| Crystal | Symmetry | Functional | Result |
|---|---|---|---|
| Hf3 Zn2 Zr5 | Amm2 | PET-OMat-S (machine-learned potential) | volume of the conventional unit cell 425.5 Å³; number of formula units Z 2 |
| rock-salt ZrC | - | SCAN | volume of the conventional unit cell (Z = 4) 104.4 Å³ |
| N2 O3 Sc4 | C2/m | PBEsol | volume of the conventional unit cell (18 atoms) 219.3 Å³ |
| CsCuI3 | C2221 | PBEsol | volume of the conventional unit cell 1445 Å³; number of formula units Z 8 |
| Ca1 O8 Pb1 Pt6 | Pm-3 | MACE-MPA-0 (machine-learned potential) | volume of the conventional unit cell 203.3 Å³; number of formula units Z 1; volume per atom 12.71 Å³ |
| epsilon-FeSi | P213 | TPSS | volume of the conventional unit cell 85.71 Å³; number of atoms in the cell 8 |
| Cu2 Li1 P2 Yb1 | P-3m1 | r²SCAN | volume of the conventional unit cell 88.50 Å³; number of atoms in the cell 6 |
| As1 Nb1 P1 Ta1 | Cm | PBEsol | volume of the conventional unit cell 261.0 Å³; number of formula units Z 4; volume per atom 16.31 Å³ |
| HfZrO4 | P21 | MACE-MPA-0 (machine-learned potential) | volume of the conventional unit cell 144.5 Å³; number of atoms in the cell 12 |
| Au8 Pt1 | I4/mmm | LDA | volume of the conventional unit cell (Z = 2) 298.2 Å³; volume per atom 16.57 Å³ |
| ordered Cs0.75Li0.25Sn | P-1 | r²SCAN | volume of the conventional unit cell (16 atoms) 719.5 Å³ |
| Cd4 O8 Si1 Sn1 | P2/m | MACE-MPA-0 (machine-learned potential) | volume of the conventional unit cell 172.3 Å³; number of formula units Z 1; volume per atom 12.31 Å³ |